## Na₂PtBr₅ (Cmcm)
r²SCAN+rVV10 results
formation energy from the elements: -1.01 eV per atom

## HfS₂ (0001) on top of Bi₂Te₂Se (0001)
r²SCAN+rVV10 results
work of separation per unit area: 0.229 J m-2
minimum atom–atom distance between film and substrate: 3.58 Å
potential step due to the interface dipole: 0.112 eV

## Si2As2Te5 (P-3m1)
r²SCAN+D4 results
density: 5.90 g/cm³
formation energy ΔE_cp relative to the most competing phases: 186 meV/atom
density of states at the Fermi level: 0.06 per eV per atom

## NbTiSi (I4/mmm)
hybrid DFT (HSE06) results
lowest optical-branch frequency at the BZ center (negative for an imaginary mode): 136.7 1/cm

## HfV2P (Cmcm), (110) surface, 12.6 Å film
DFT (r2SCAN) results
DOS within ~0.2 eV of E_F: 0.633 states/eV per atom

## Sn2S3Se, sheet
hybrid DFT (HSE06) results
electron effective mass: 0.34 m_0

## (101)-oriented In₄GeSb₂Te surface (I4̄2m), a half-occupied layer of Te termination above In, from the bulk band edges
r²SCAN+rVV10 results
E_vac − E_VBM: 4.94 eV

## Ca₄RhIr (C2/c)
DFT (r2SCAN) results
optical reflectivity R at 450 nm: 44 %
optical reflectivity R at 550 nm: 46 %
optical reflectivity R at 633 nm: 50 %
optical reflectivity R at 650 nm: 51 %

## PbMn₃Br₈ (R3̄m)
r²SCAN+U+rVV10 results
formation energy relative to the convex hull: 38 meV/atom
density: 4.79 g/cm³
ΔH_f (incl. SOC): -1.144 eV per atom

## V₂Ru₅SiB₂ (P4/mbm)
DFT (r2SCAN) results
closest Ru–B contact distance: 2.14 Å
closest Ru–Si contact distance: 2.47 Å
closest V–B contact distance: 2.54 Å

## Rb₆Au₂Br₃Cl (C2/m)
r²SCAN+rVV10 shifted to the HSE06 gap results
long-wavelength limit of the optical refractive index n_∞: 1.78
ion-clamped dielectric constant: 3.18
refractive index n (λ = 589 nm): 1.85
long-wavelength Δn: 0.014
optical anisotropy Δn (589 nm): 0.028
Abbe value: 14

## Cd₂Cu₄S₃Se₃ (P3m1)
PET-MAD-S 1.6 (machine-learned potential) results
formation energy from the elements: -0.33 eV per atom

## Ba4CuZn (P4/mmm)
PET-OMat-S (machine-learned potential) results
bulk modulus K: 14 GPa

## PaMnH₆ (R3̄m)
hybrid DFT (HSE06) results
calculated VBM–CBM gap: 1.27 eV

## Ra₃Fe₂O₆ (I4/mmm)
r²SCAN+U results
average volume per atom: 16.7 Å³ per atom

## NbPd6Zn (P4/mmm)
DFT (r2SCAN) results
electron–phonon coupling constant λ: 0.20
proportion of the total e-ph coupling strength λ carried by the three lowest-lying branches: 35 %
superconducting critical temperature T_c: 0.00 K
T_c^aniso: 0.00 K
γ (with electron-phonon mass enhancement): 8.7 mJ/(K² mol of formula units)
Fermi-level density of states g(E_F) summed over spin: 0.39 per eV per atom

## BaAgGe (Pmma)
DFT (r2SCAN) results
spectral position of the reflectivity minimum: 690 nm
reflectivity at the dip: 34 %

## PdAuSn₄ (P4/mmm)
DFT (LDA) results
average volume per atom: 23.3 Å³ per atom

## MoPt12Zn3 (P4/mmm)
DFT (r2SCAN) results
ρλ along the worst axis: 23.6 ×10⁻¹⁶ Ω m²
current spin polarization: 2 %

## SrB₅O₇F₃ (Cmc2₁)
DFT (r2SCAN) results
average on-site IFC (Sr): 131 N/m
average on-site IFC (B): 601 N/m
average on-site IFC (O): 465 N/m
average on-site IFC (F): 204 N/m

## Nb₅Mo₄Au (P4/mmm)
DFT (r2SCAN) results
mean net atomic charge of Nb from Bader analysis: 0.70 e
mean net atomic charge of Mo from Bader analysis: -0.56 e
mean net atomic charge of Au from Bader analysis: -1.25 e

## HgCdTe₂ (P4̄m2), temp. 300 K
r²SCAN+rVV10 results
size of cubic forces relative to harmonic forces in per cent for classical thermal motion: 25
four-phonon percentage of the total scattering rate of heat-carrying phonons: 44
wave-like tunneling share of κ_L in percent: 8

## KAuF₄ (potassium tetrafluoroaurate(III)) (I4/mcm)
DFT (r2SCAN) results
formation energy from the elements: -1.97 eV per atom

## wolframite-type indium orthovanadate, Si on the vanadium site
r²SCAN with HSE06 band edges results
acceptor ionization energy (0/-): 0.93 eV
E_c − ε(0/-): 2.11 eV

## C₁₂H₁₈Cl₂N₂O₂ (P1̄)
r²SCAN+rVV10 results
formation energy relative to the convex hull: 183 meV/atom
crystal binding energy relative to isolated atoms: 4.52 eV per atom
density: 1.45 g/cm³

## LaNiAg (Cmcm)
DFT (r2SCAN) results
ρλ along the worst axis: 15.2 ×10⁻¹⁶ Ω m²

## Zr₆CoGa₂ (P6̄2m)
DFT (r2SCAN) results
elastic tensor component C11: 189 GPa
elastic tensor component C12: 74.3 GPa
elastic tensor component C13: 78.4 GPa
elastic tensor component C33: 183 GPa
elastic tensor component C44: 56.7 GPa

## SrSiO₃ (strontium metasilicate) (P1̄)
DFT (r2SCAN) results
formation energy relative to the convex hull: 16 meV/atom
crystal binding energy relative to isolated atoms: 6.25 eV per atom
density: 3.84 g/cm³
lab value: SrSiO3 (hexagonal SrSiO3): density 3.65 g/cm³ (single crystal)

## DySI (Pmmn)
r²SCAN+rVV10 results
electron effective mass: 0.94 m_0

## Pd7ZnBi2As2 (C2/m)
DFT (r2SCAN) results
optical reflectivity R at 450 nm: 62 %
optical reflectivity R at 550 nm: 65 %
optical reflectivity R at 633 nm: 70 %
optical reflectivity R at 650 nm: 70 %

## (110)-oriented Co₁₆Si₁₅Bi surface (Fm3̄m)
DFT (r2SCAN) results
work function: 4.66 eV

## Be₂BO₂(BO₃) (Ima2)
Boltzmann equation in r²SCAN results
off-diagonal fraction κ_OD/κ_L at 300 K (BTE, r2SCAN): 2.00 %
κ_L anisotropy (max/min) at 300 K from the r²SCAN phonon BTE: 2.89
lattice thermal conductivity along the least conductive direction at 300 K (BTE, r2SCAN): 9.84 W m-1 K-1
average phonon broadening relative to mode frequency at 300 K from the BTE with the r2SCAN functional: 1.50 %
orientationally averaged κ_lat at 300 K from r2SCAN: 19.1 W m-1 K-1